Simulation summary

We ran HSE06 + SOC on hole carriers in Ba<sub>2</sub>Cu<sub>2</sub>O<sub>3</sub> in C2/m and found that its absolute Seebeck coefficient S(T = 300 K) at doping level N = 1e+18 cm⁻³ is 777 μV/K, its absolute Seebeck coefficient S(T = 300 K) at doping level N = 1e+19 cm⁻³ is 579 μV/K, its absolute Seebeck coefficient S(T = 300 K) at doping level N = 1e+20 cm⁻³ is 382 μV/K and its absolute Seebeck coefficient S(T = 300 K) at doping level N = 1e+21 cm⁻³ is 193 μV/K.
When hole carriers in SnTaF<sub>7</sub> in P2<sub>1</sub>/m is calculated with r²SCAN + SOC, the absolute Seebeck coefficient S(T = 300 K) at doping level N = 1e+18 cm⁻³ is 760 μV/K, the absolute Seebeck coefficient S(T = 300 K) at doping level N = 1e+19 cm⁻³ is 562 μV/K, the absolute Seebeck coefficient S(T = 300 K) at doping level N = 1e+20 cm⁻³ is 363 μV/K and the absolute Seebeck coefficient S(T = 300 K) at doping level N = 1e+21 cm⁻³ is 164 μV/K.
When conduction-band electrons in MgSeO<sub>4</sub> in Pnma is calculated with HSE06 + SOC, the absolute Seebeck coefficient S(T = 300 K) at doping level N = 1e+18 cm⁻³ is -411 μV/K, the absolute Seebeck coefficient S(T = 300 K) at doping level N = 1e+19 cm⁻³ is -220 μV/K and the absolute Seebeck coefficient S(T = 300 K) at doping level N = 1e+20 cm⁻³ is -71 μV/K.
When conduction-band electrons in KAuS in Cmcm is calculated with HSE06 + SOC, the absolute Seebeck coefficient S(T = 300 K) at doping level N = 1e+18 cm⁻³ is -439 μV/K, the absolute Seebeck coefficient S(T = 300 K) at doping level N = 1e+19 cm⁻³ is -244 μV/K, the absolute Seebeck coefficient S(T = 300 K) at doping level N = 1e+20 cm⁻³ is -82 μV/K and the absolute Seebeck coefficient S(T = 300 K) at doping level N = 1e+21 cm⁻³ is -30 μV/K.
We ran r²SCAN + SOC on hole carriers in ScGaO<sub>3</sub> in C2/c and found that its absolute Seebeck coefficient S(T = 300 K) at doping level N = 1e+18 cm⁻³ is 641 μV/K, its absolute Seebeck coefficient S(T = 300 K) at doping level N = 1e+19 cm⁻³ is 443 μV/K, its absolute Seebeck coefficient S(T = 300 K) at doping level N = 1e+20 cm⁻³ is 251 μV/K and its absolute Seebeck coefficient S(T = 300 K) at doping level N = 1e+21 cm⁻³ is 98 μV/K.
We ran HSE06 + SOC on hole carriers in ScRhF<sub>6</sub> in R-3 (remark: The holes are so heavy that they may hop rather than move in bands, which the calculation assumes) and found that its absolute Seebeck coefficient S(T = 300 K) at doping level N = 1e+18 cm⁻³ is 830 μV/K, its absolute Seebeck coefficient S(T = 300 K) at doping level N = 1e+19 cm⁻³ is 631 μV/K, its absolute Seebeck coefficient S(T = 300 K) at doping level N = 1e+20 cm⁻³ is 434 μV/K and its absolute Seebeck coefficient S(T = 300 K) at doping level N = 1e+21 cm⁻³ is 242 μV/K.
We ran HSE06 + SOC on electrons in CaPdSeO6 in P312 and found that its absolute Seebeck coefficient S(T = 300 K) at doping level N = 1e+18 cm⁻³ is -703 μV/K, its absolute Seebeck coefficient S(T = 300 K) at doping level N = 1e+19 cm⁻³ is -505 μV/K, its absolute Seebeck coefficient S(T = 300 K) at doping level N = 1e+20 cm⁻³ is -310 μV/K and its absolute Seebeck coefficient S(T = 300 K) at doping level N = 1e+21 cm⁻³ is -139 μV/K.
When conduction-band electrons in Cs<sub>2</sub>PdF<sub>6</sub> in Fm-3m is calculated with r²SCAN + SOC (remark: The electrons are so heavy that they may hop rather than move in bands, which the calculation assumes), the absolute Seebeck coefficient S(T = 300 K) at doping level N = 1e+18 cm⁻³ is -741 μV/K, the absolute Seebeck coefficient S(T = 300 K) at doping level N = 1e+19 cm⁻³ is -543 μV/K, the absolute Seebeck coefficient S(T = 300 K) at doping level N = 1e+20 cm⁻³ is -346 μV/K and the absolute Seebeck coefficient S(T = 300 K) at doping level N = 1e+21 cm⁻³ is -155 μV/K.
When electrons in gamma-SnF2 in P41212 is calculated with r²SCAN + SOC, the absolute Seebeck coefficient S(T = 300 K) at doping level N = 1e+18 cm⁻³ is -548 μV/K, the absolute Seebeck coefficient S(T = 300 K) at doping level N = 1e+19 cm⁻³ is -352 μV/K, the absolute Seebeck coefficient S(T = 300 K) at doping level N = 1e+20 cm⁻³ is -171 μV/K and the absolute Seebeck coefficient S(T = 300 K) at doping level N = 1e+21 cm⁻³ is -66 μV/K.
We ran hybrid DFT (HSE06) on conduction-band electrons in Er<sub>2</sub>O<sub>2</sub>(CN<sub>2</sub>) in P-3m1 and found that its absolute Seebeck coefficient S(T = 300 K) at doping level N = 1e+18 cm⁻³ is -450 μV/K, its absolute Seebeck coefficient S(T = 300 K) at doping level N = 1e+19 cm⁻³ is -256 μV/K, its absolute Seebeck coefficient S(T = 300 K) at doping level N = 1e+20 cm⁻³ is -96 μV/K and its absolute Seebeck coefficient S(T = 300 K) at doping level N = 1e+21 cm⁻³ is -22 μV/K.
We ran hybrid DFT (HSE06) on conduction-band electrons in DyAlO<sub>3</sub> in Pnma and found that its absolute Seebeck coefficient S(T = 300 K) at doping level N = 1e+18 cm⁻³ is -608 μV/K, its absolute Seebeck coefficient S(T = 300 K) at doping level N = 1e+19 cm⁻³ is -410 μV/K, its absolute Seebeck coefficient S(T = 300 K) at doping level N = 1e+20 cm⁻³ is -214 μV/K and its absolute Seebeck coefficient S(T = 300 K) at doping level N = 1e+21 cm⁻³ is -55 μV/K.
When conduction-band electrons in Ca<sub>2</sub>PtO<sub>4</sub> in Pbam is calculated with HSE06 + SOC, the absolute Seebeck coefficient S(T = 300 K) at doping level N = 1e+18 cm⁻³ is -641 μV/K, the absolute Seebeck coefficient S(T = 300 K) at doping level N = 1e+19 cm⁻³ is -444 μV/K, the absolute Seebeck coefficient S(T = 300 K) at doping level N = 1e+20 cm⁻³ is -251 μV/K and the absolute Seebeck coefficient S(T = 300 K) at doping level N = 1e+21 cm⁻³ is -91 μV/K.
We ran HSE06 + SOC on hole carriers in Zn<sub>2</sub>TiO<sub>4</sub> in Imma and found that its absolute Seebeck coefficient S(T = 300 K) at doping level N = 1e+18 cm⁻³ is 558 μV/K, its absolute Seebeck coefficient S(T = 300 K) at doping level N = 1e+19 cm⁻³ is 361 μV/K, its absolute Seebeck coefficient S(T = 300 K) at doping level N = 1e+20 cm⁻³ is 175 μV/K and its absolute Seebeck coefficient S(T = 300 K) at doping level N = 1e+21 cm⁻³ is 57 μV/K.
When electrons in alpha-GaPO4 in P3121 is calculated with r²SCAN + SOC, the absolute Seebeck coefficient S(T = 300 K) at doping level N = 1e+18 cm⁻³ is -404 μV/K, the absolute Seebeck coefficient S(T = 300 K) at doping level N = 1e+19 cm⁻³ is -214 μV/K and the absolute Seebeck coefficient S(T = 300 K) at doping level N = 1e+20 cm⁻³ is -69 μV/K.
When electrons in SrGa2(P2O7)2 in P-1 is calculated with r²SCAN + SOC, the absolute Seebeck coefficient S(T = 300 K) at doping level N = 1e+18 cm⁻³ is -405 μV/K, the absolute Seebeck coefficient S(T = 300 K) at doping level N = 1e+19 cm⁻³ is -214 μV/K and the absolute Seebeck coefficient S(T = 300 K) at doping level N = 1e+20 cm⁻³ is -69 μV/K.
We ran HSE06 + SOC on hole carriers in Ca<sub>2</sub>AgSi<sub>3</sub> in Fmmm and found that its absolute Seebeck coefficient S(T = 300 K) at doping level N = 1e+18 cm⁻³ is -3 μV/K, its absolute Seebeck coefficient S(T = 300 K) at doping level N = 1e+19 cm⁻³ is -3 μV/K, its absolute Seebeck coefficient S(T = 300 K) at doping level N = 1e+20 cm⁻³ is -3 μV/K and its absolute Seebeck coefficient S(T = 300 K) at doping level N = 1e+21 cm⁻³ is -3 μV/K.
We ran r²SCAN + SOC on electrons in InSb2S4Cl in C2/m and found that its absolute Seebeck coefficient S(T = 300 K) at doping level N = 1e+18 cm⁻³ is -524 μV/K, its absolute Seebeck coefficient S(T = 300 K) at doping level N = 1e+19 cm⁻³ is -327 μV/K, its absolute Seebeck coefficient S(T = 300 K) at doping level N = 1e+20 cm⁻³ is -138 μV/K and its absolute Seebeck coefficient S(T = 300 K) at doping level N = 1e+21 cm⁻³ is -22 μV/K.
We ran r²SCAN + SOC on hole carriers in AlB2-type ZrB<sub>2</sub> (remark: The undoped crystal's own electrons and holes change the coefficient by 10 μV/K or more up to 10²¹ per cm³ at 300 K, up to 10²¹ at 600 K and up to 10²¹ at 900 K, and the second set's often at heavier doping and lower temperature too. Those values, of which some even have their sign reversed, hang on the overlap, and on giving electrons and holes the same relaxation time. r2SCAN can close a real gap. HSE06 gives these bands no gap) and found that its absolute Seebeck coefficient S(T = 300 K) at doping level N = 1e+18 cm⁻³ is -11 μV/K, its absolute Seebeck coefficient S(T = 300 K) at doping level N = 1e+19 cm⁻³ is -11 μV/K, its absolute Seebeck coefficient S(T = 300 K) at doping level N = 1e+20 cm⁻³ is -12 μV/K and its absolute Seebeck coefficient S(T = 300 K) at doping level N = 1e+21 cm⁻³ is -14 μV/K.
When holes in BaSnF6 in R-3 is calculated with r²SCAN + SOC (remark: The holes are so heavy that they may hop rather than move in bands, which the calculation assumes), the absolute Seebeck coefficient S(T = 300 K) at doping level N = 1e+18 cm⁻³ is 881 μV/K, the absolute Seebeck coefficient S(T = 300 K) at doping level N = 1e+19 cm⁻³ is 683 μV/K, the absolute Seebeck coefficient S(T = 300 K) at doping level N = 1e+20 cm⁻³ is 484 μV/K and the absolute Seebeck coefficient S(T = 300 K) at doping level N = 1e+21 cm⁻³ is 286 μV/K.
When conduction-band electrons in AsOF in Cc is calculated with HSE06 + SOC, the absolute Seebeck coefficient S(T = 300 K) at doping level N = 1e+18 cm⁻³ is -545 μV/K, the absolute Seebeck coefficient S(T = 300 K) at doping level N = 1e+19 cm⁻³ is -351 μV/K, the absolute Seebeck coefficient S(T = 300 K) at doping level N = 1e+20 cm⁻³ is -189 μV/K and the absolute Seebeck coefficient S(T = 300 K) at doping level N = 1e+21 cm⁻³ is -92 μV/K.